| formula | space group | system | method | remark | result |
|---|---|---|---|---|---|
| hexagonal Mg3IrIn3 | #194 | - | DFT-r2SCAN | - | C11 72.1 GPa; C12 29.9 GPa; C13 47.9 GPa; C33 127 GPa; C44 27.9 GPa |
| rhombohedral Mg2Pb2SnS5 | #160 | +2.4% strain applied along the [0001] axis | DFT-HSE06 | - | calculated energy gap 0.62 eV |
| trigonal Pu2O2(CN2) | #164 | - | DFT-r2SCAN | - | density of states effective mass for electrons 17 m0; effective DOS Nc (T = 300 K) 1.7e+21 cm^-3; energy separation to the next conduction band of the same spin 0.16 eV; mh 17 m0; effective hole mass for density of states calculations 16 m0; effective DOS Nv (T = 300 K) 1.6e+21 cm^-3 |
| Na3Mn2NpSe6 | C2/m | - | DFT-r2SCAN | - | cohesive energy (E_coh) 3.72 eV/atom; density ρ 5.27 g/cm³; formation energy with SOC -1.278 eV/atom |
| tetragonal Al2BiSb | #122 | C-for-Bi substitution | DFT-HSE06 | - | charge-state transition level (−/0) referenced to the VBM 0.03 eV; charge-state transition level (−/0) under the CBM 1.24 eV |
| orthorhombic CuCoVO4(OH) | #19 | - | DFT-r2SCAN | - | volume per atom 10.3 Å^3/atom |
| rhombohedral RbCeTeSe | #160 | - | DFT-HSE06 | - | calculated direct gap Eg^dir 2.41 eV |
| Sm2CoScO6 | P21/c | Mg on Sm's site | r2SCAN with HSE06 band edges | further charges may be stable | free-to-bound emission linewidth at 300 K (electron capture in charge state 0) 0.55 eV |
| Y6NiSi2S14 | P3 | at 300 K | DFT-r2SCAN | - | κL,a 1.7 W m-1 K-1; b-direction phonon thermal conductivity kph 1.7 W m-1 K-1; LTC along the c-axis 1.9 W m-1 K-1 |
| orthorhombic TiPN3 | #38 | - | DFT-r2SCAN | - | hole eff. mass (c direction) 0.77 m0; mh* (∥ b) 0.84 m0; mh* along a 8.4 m0 |
| tetragonal Mn2GaGe | #123 | (110) slab | DFT-r2SCAN | - | E_vac − EF 4.29 eV |
| Cu2Zn8Al | C2/m | - | DFT-r2SCAN | - | average Bader charge of Cu -0.16 e; average Bader charge of Zn -0.06 e; average Bader charge of Al 0.83 e |